Simulation summary

* Zr6TiPd (I4/mmm): r2SCAN meta-GGA hull distance 76 meV atom⁻¹, crystal binding energy relative to isolated atoms 5.47 eV/atom, N(EF) 0.97 per eV per atom, bare Sommerfeld coefficient 18.24 mJ/(mol K²), theoretical density 6.82 g/cm³
* Nb₂YO₆ (C2/m): r2SCAN meta-GGA hull distance 98 meV atom⁻¹, crystal binding energy relative to isolated atoms 6.92 eV/atom, N(EF) 0.17 per eV per atom, bare Sommerfeld coefficient 3.51 mJ/(mol K²), theoretical density 5.03 g/cm³
* Ce₃CaK₄S₈ (R3̄m): r2SCAN+rVV10 hull distance 0.0 meV atom⁻¹, crystal binding energy relative to isolated atoms 4.81 eV/atom, N(EF) 0.88 per eV per atom, bare Sommerfeld coefficient 33.1 mJ/(mol K²), theoretical density 3.34 g/cm³
* Zn₄PdCa₅ (P4/mmm): r2SCAN meta-GGA hull distance 50 meV atom⁻¹, crystal binding energy relative to isolated atoms 2.35 eV/atom, N(EF) 0.50 per eV per atom, bare Sommerfeld coefficient 11.8 mJ/(mol K²), theoretical density 3.98 g/cm³